Simulation summary

| Crystal | Space group | Case | Method | Remark | Defect formation energy [eV] |
|---|---|---|---|---|---|
| TiNbRu6 | P4/mmm, No. 123 | neutral antisite Ti on the Ru sublattice (next to 8 Ru and 4 Ti), 32-atom cell, μ_i = μ_i(pure element) | r²SCAN | - | -0.75 |
| platinum(II) sulfide | P4_2/mmc, No. 131 | neutral Pt vacancy, Pt-rich | r²SCAN | - | 2.47 |
| Cr4SnSe8 | R-3m, No. 166 | neutral Se vacancy (site 2 of 2), 26-atom cell, μ_i = μ_i(pure element) | MACE-MPA-0 (machine-learned potential) | doubtful: the cells may differ in a second way, such as a distortion that only some of them made, so their differences needn't come from the stated change | 1.73 |
| double perovskite Sr2CoTeO6 | - | neutral Sr vacancy, Sr-rich | r2SCAN+U | - | 8.80 |
| CuAu2NbSe4 | P-42m, No. 111 | neutral Cu vacancy, Cu-rich | r2SCAN+rVV10 | - | 0.67 |
| In3Ga2Al3P8 | Pm | neutral O interstitial, 32-atom cell, from the pure elements | r²SCAN | - | -2.09 |
| BaCu2Sb2 | I4/mmm, No. 139 | neutral Cu vacancy, Wyckoff site 8g, x = 0, y = 0.5, z = 0.08, copper-rich environment | r²SCAN | - | 0.10 |
| Au2HfAl | Fm-3m | neutral Au vacancy, Au-rich | r²SCAN | - | 0.76 |
| Pt12GaSn3 | P4/mmm, No. 123 | neutral Pt vacancy (site 5 of 5), 32-atom cell, μ_i = μ_i(pure element) | r²SCAN | - | 0.55 |
| ordered Y3Sc0.5Ga0.5N4 | P2/m, No. 10 | neutral interstitial N, 32-atom cell, μ_i = μ_i(pure element) | SCAN+rVV10 | doubtful: it includes the strain energy of another functional's geometry | 1.58 |
| Sr4BiTe3 | Pm-3m | neutral Te-on-Sr antisite (next to 2 Bi and 4 Te), 32-atom cell, from the pure elements | PBEsol | - | 3.26 |
| CdZnGeO4 | Cm, No. 8 | neutral Cd vacancy (5-fold site), 28-atom cell, μ_i = μ_i(pure element) | AM05 | doubtful: it includes the strain energy of another functional's geometry | 3.92 |